rhombohedral Sb16Se3 (space group R-3m), neutral Se vacancy defect, Wyckoff position 6c at (0, 0, 0.36), Se-rich limit by r2SCAN+rVV10 (remark: ends as Sb on Se's site beside a vacancy of Sb) → energy of formation with atoms fixed at their unrelaxed positions 2.02 eV
ZnV2O6 (space group Pbcn), neutral O vacancy, site 8d at 0.25 0.36 0.4, O-rich by DFT (r2SCAN) → energy of formation with atoms fixed at their unrelaxed positions 4.73 eV, change in net magnetisation 2 μB
tetragonal MgGa2SiN4 (space group I-42m), neutral N vacancy defect, nitrogen-rich environment by DFT (r2SCAN) → energy of formation with atoms fixed at their unrelaxed positions 5.03 eV, change in net magnetisation 1 μB
antifluorite lithium oxide, neutral O vacancy defect, oxygen-rich environment by DFT (r2SCAN) → energy of formation with atoms fixed at their unrelaxed positions 7.44 eV, change in net magnetisation 0.0 μB
trigonal GeSiO4 (space group P3_121), neutral O vacancy defect, Wyckoff position 6c at (0.11, 0.7, 0.28), O-rich limit by DFT (r2SCAN) → energy of formation with atoms fixed at their unrelaxed positions 5.47 eV, change in net magnetisation 0.0 μB
wadeite-type Rb2SnSi3O9, neutral Rb vacancy defect, rubidium-rich environment by DFT (r2SCAN) → energy of formation with atoms fixed at their unrelaxed positions 5.74 eV
orthorhombic zinc gallate (space group Imma), neutral O vacancy defect, 8h site at (0, 0.01, 0.24), O-rich conditions by DFT (r2SCAN) → energy of formation with atoms fixed at their unrelaxed positions 5.05 eV, change in net magnetisation 0.0 μB
cubic CdZn7Se8 (space group F-43m), neutral Zn vacancy defect, Wyckoff site 24g, x = 0.0, y = 0.25, z = 0.25, zinc-rich environment by DFT (r2SCAN) → energy of formation with atoms fixed at their unrelaxed positions 3.88 eV